A Sn antisite on the Bi site in BiSnSbO6 (P312, #149) was studied in r²SCAN with HSE06 band edges (remark: further charges may be stable), where its zero-phonon line for hole capture in charge state -1 equals 1.98 eV, its Franck–Condon shift for hole capture at charge -1 equals 0.76 eV, its mean energy of the phonons coupled to hole capture by a centre of charge -1 equals 60 meV, its Huang–Rhys factor (lower bound) for hole capture in the -1 charge state equals 12.8, its crossing-point barrier for nonradiative multiphonon hole capture by the center in charge state -1 equals 0.48 eV and its vertical emission energy for radiative hole capture by the -1 state equals 1.22 eV. The O vacancy in ordered Hf0.875Ti0.125O2 (P1, #1) (1a site at (0.36, 0.12, 0.3)) was studied in r²SCAN with HSE06 band edges (remark: further charges may be stable), where its zero-phonon line for hole capture in charge state +1 equals 3.51 eV, its Franck–Condon shift for hole capture at charge +1 equals 1.14 eV, its mean energy of the phonons coupled to hole capture by a centre of charge +1 equals 55 meV, its Huang–Rhys factor (lower bound) for hole capture in the +1 charge state equals 20.6, its crossing-point barrier for nonradiative multiphonon hole capture by the center in charge state +1 equals 1.23 eV and its vertical emission energy for radiative hole capture by the +1 state equals 2.37 eV. Within r²SCAN with HSE06 band edges, Er replacing Zn in Zn2Ge2AsP3 (C2, #5) is found to have a zero-phonon line for hole capture in charge state 0 of 1.56 eV, a Franck–Condon shift for hole capture at charge 0 of 0.12 eV, a mean energy of the phonons coupled to hole capture by a centre of charge 0 of 30 meV, a Huang–Rhys factor (lower bound) for hole capture in the 0 charge state of 3.8, a crossing-point barrier for nonradiative multiphonon hole capture by the center in charge state 0 of 4.51 eV and a vertical emission energy for radiative hole capture by the 0 state of 1.44 eV. The H interstitial in CsBiF6 (cesium hexafluorobismuthate) (R-3, #148) was studied in r²SCAN with HSE06 band edges, where its zero-phonon line for hole capture in charge state 0 equals 3.58 eV, its Franck–Condon shift for hole capture at charge 0 equals 1.36 eV, its mean energy of the phonons coupled to hole capture by a centre of charge 0 equals 62 meV, its crossing-point barrier for nonradiative multiphonon hole capture by the center in charge state 0 equals 0.90 eV, its vertical emission energy for radiative hole capture by the 0 state equals 2.22 eV and its emission bandwidth at 300 K for hole capture by a center of charge 0 equals 0.75 eV. Within r²SCAN with HSE06 band edges, F on O's site in SnB4O7 (Pmn21) (site 2a at 0 0.77 0.34) is found to have a zero-phonon line for hole capture in charge state 0 of 4.15 eV, a Franck–Condon shift for hole capture at charge 0 of 1.24 eV, a mean energy of the phonons coupled to hole capture by a centre of charge 0 of 70 meV, a crossing-point barrier for nonradiative multiphonon hole capture by the center in charge state 0 of 1.72 eV, a vertical emission energy for radiative hole capture by the 0 state of 2.91 eV and an emission bandwidth at 300 K for hole capture by a center of charge 0 of 0.74 eV. A S antisite on the Ge site in low-temperature germanium disulfide (Fdd2, #43) (site multiplicity 16, Wyckoff letter b, coordinates 0.12, 0.11, 0.27) was studied in r²SCAN+rVV10 with HSE06 band edges (remark: further charges may be stable), where its zero-phonon line for hole capture in charge state -1 equals 2.19 eV, its Franck–Condon shift for hole capture at charge -1 equals 1.00 eV, its vertical emission energy for radiative hole capture by the -1 state equals 1.19 eV and its emission bandwidth at 300 K for hole capture by a center of charge -1 equals 0.55 eV. Within r²SCAN with HSE06 band edges, a Ga antisite on the N site in La2GaN3 (C2/c, #15) (Wyckoff 4e, x = 0, y = 0.99, z = 0.25) (remark: further charges may be stable) is found to have a zero-phonon line for hole capture in charge state +1 of 1.43 eV, a Franck–Condon shift for hole capture at charge +1 of 0.54 eV, a mean energy of the phonons coupled to hole capture by a centre of charge +1 of 35 meV, a Huang–Rhys factor (lower bound) for hole capture in the +1 charge state of 15.4, a crossing-point barrier for nonradiative multiphonon hole capture by the center in charge state +1 of 0.37 eV and a vertical emission energy for radiative hole capture by the +1 state of 0.90 eV. Fe replacing K in K3BAs2 (C2/c, #15) (Wyckoff position 8f (0.2, 0.45, 0.98)) was studied in r²SCAN+rVV10 with HSE06 band edges, where its E_ZPL (electron capture, initial charge +1) equals 1.69 eV, its Franck–Condon relaxation energy on electron trapping by the +1 charge state equals 0.77 eV, its average phonon energy for electron capture in charge state +1 equals 19 meV, its S (Huang–Rhys, lower bound) for e⁻ capture at q = +1 equals 40.2, its classical nonradiative multiphonon (NMP) barrier for electron capture in charge state +1 equals 0.28 eV and its free-to-bound emission peak (radiative electron capture, initial q = +1) equals 0.93 eV. Within r²SCAN+rVV10 with HSE06 band edges, As replacing S in HfS3 (hafnium trisulfide) (P2_1/m, #11) (Wyckoff 2e, x = 0.03, y = 0.25, z = 0.83) is found to have a zero-phonon line for hole capture in charge state -1 of 1.32 eV, a Franck–Condon shift for hole capture at charge -1 of 0.30 eV, a mean energy of the phonons coupled to hole capture by a centre of charge -1 of 27 meV, a Huang–Rhys factor (lower bound) for hole capture in the -1 charge state of 11.3, a crossing-point barrier for nonradiative multiphonon hole capture by the center in charge state -1 of 0.87 eV and a vertical emission energy for radiative hole capture by the -1 state of 1.02 eV. Se replacing I in TmOI (thulium oxyiodide) (P4/nmm, #129) was studied in r²SCAN+rVV10 with HSE06 band edges, where its E_ZPL (electron capture, initial charge 0) equals 3.32 eV, its Franck–Condon relaxation energy on electron trapping by the 0 charge state equals 0.83 eV, its average phonon energy for electron capture in charge state 0 equals 23 meV, its S (Huang–Rhys, lower bound) for e⁻ capture at q = 0 equals 35.6, its classical nonradiative multiphonon (NMP) barrier for electron capture in charge state 0 equals 1.86 eV and its free-to-bound emission peak (radiative electron capture, initial q = 0) equals 2.49 eV. Within r²SCAN+rVV10 with HSE06 band edges, Si replacing Al in InAl2Sb3 (Cc, #9) (4a site at (0.0, 0.42, 1.0)) is found to have a zero-phonon line for hole capture in charge state -1 of 1.18 eV and a Franck–Condon shift for hole capture at charge -1 of 1.09 eV. The Se vacancy in ordered Sb2Se1.5S1.5 (Pmc2_1, #26) (2a site at (0, 0.05, 0.69)) was studied in r²SCAN+rVV10 with HSE06 band edges (remark: further charges may be stable), where its E_ZPL (electron capture, initial charge +1) equals 0.75 eV, its Franck–Condon relaxation energy on electron trapping by the +1 charge state equals 0.63 eV, its average phonon energy for electron capture in charge state +1 equals 10 meV, its S (Huang–Rhys, lower bound) for e⁻ capture at q = +1 equals 65.1 and its classical nonradiative multiphonon (NMP) barrier for electron capture in charge state +1 equals 0.01 eV.